Y(SeO<sub>3</sub>)F (P2<sub>1</sub>/m, monoclinic), C atom occupying an O lattice site (CO), Wyckoff position 2e at (0.08, 0.25, 0.48) by r²SCAN with HSE06 band edges (remark: further charges may be stable) => emission FWHM at 300 K for electron capture in charge state +1 0.67 eV
Ba2LaNbO6 (C2/m), La on Nb's site by r²SCAN with HSE06 band edges (remark: further charges may be stable) => emission FWHM at 300 K for electron capture in charge state -1 0.44 eV
GaP (gallium phosphide), vacant P site (VP) by DD-RSH-CAM (remark: further charges may be stable) => free-to-bound emission linewidth at 300 K (hole capture in charge state 0) 0.33 eV
Cd<sub>4</sub>Se<sub>3</sub>S (Pmn2<sub>1</sub>, orthorhombic), Fe atom occupying a Cd lattice site (FeCd), Wyckoff position 2a (0, 0.83, 0.48) by r²SCAN+rVV10 with HSE06 band edges => free-to-bound emission linewidth at 300 K (hole capture in charge state 0) 0.26 eV
3R-gallium selenide, I atom occupying a Se lattice site (ISe), Wyckoff position 3a (0, 0, 0.29) by r²SCAN+rVV10 with HSE06 band edges => free-to-bound emission linewidth at 300 K (hole capture in charge state 0) 0.47 eV
CaMgP<sub>2</sub>O<sub>7</sub> (calcium magnesium pyrophosphate) (P-1, triclinic), Mg antisite on the Ca site (MgCa) by r²SCAN with HSE06 band edges => emission FWHM at 300 K for electron capture in charge state +1 0.89 eV
cubic Y2O3 (Ia-3), Ga on Y's site, site 8a at 0 0 0 by r²SCAN with HSE06 band edges => free-to-bound emission linewidth at 300 K (hole capture in charge state -2) 0.69 eV
polar orthorhombic zirconium dioxide, Mo atom occupying a Zr lattice site (MoZr) by DD-RSH-CAM (remark: further charges may be stable) => emission FWHM at 300 K for electron capture in charge state +1 0.71 eV
B6As (R-3m), Se on As's site by r²SCAN with HSE06 band edges (remark: further charges may be stable) => free-to-bound emission linewidth at 300 K (hole capture in charge state 0) 0.34 eV
BaAu<sub>2</sub>SnS<sub>4</sub> (C222<sub>1</sub>, orthorhombic), Cr atom occupying a Sn lattice site (CrSn) by r²SCAN+rVV10 with HSE06 band edges (remark: further charges may be stable) => free-to-bound emission linewidth at 300 K (hole capture in charge state -1) 0.35 eV
Sr2MgTeO6 (C2/m), Sr vacancy by r²SCAN with HSE06 band edges => emission FWHM at 300 K for electron capture in charge state -1 0.68 eV
CaB<sub>4</sub>O<sub>7</sub> (calcium tetraborate) (Pmn2<sub>1</sub>, orthorhombic), vacant O site (VO), Wyckoff position 2a (0, 0.78, 0.6) by r²SCAN with HSE06 band edges => free-to-bound emission linewidth at 300 K (hole capture in charge state +1) 1.18 eV
Sr<sub>2</sub>VN<sub>3</sub> (C2/c, monoclinic), Ni atom occupying a vanadium lattice site (Ni<sub>V</sub>) by r²SCAN with HSE06 band edges (remark: further charges may be stable) => free-to-bound emission linewidth at 300 K (hole capture in charge state -2) 0.41 eV
CdZn<sub>3</sub>O<sub>4</sub> (Pmn2<sub>1</sub>, orthorhombic), Ni atom occupying a Zn lattice site (NiZn), Wyckoff position 2a (0, 0.82, 0.5) by r²SCAN with HSE06 band edges (remark: further charges may be stable) => free-to-bound emission linewidth at 300 K (hole capture in charge state 0) 0.47 eV
Sr<sub>2</sub>TiO(PO<sub>4</sub>)<sub>2</sub> (Cc, monoclinic), O self-interstitial (O<sub>i</sub>) by r²SCAN with HSE06 band edges => emission FWHM at 300 K for electron capture in charge state +1 0.80 eV
Y<sub>2</sub>(CN<sub>2</sub>)<sub>3</sub> (yttrium carbodiimide) (R-3c, rhombohedral), Zr atom occupying an Y lattice site (ZrY) by r²SCAN with HSE06 band edges => free-to-bound emission linewidth at 300 K (hole capture in charge state 0) 0.63 eV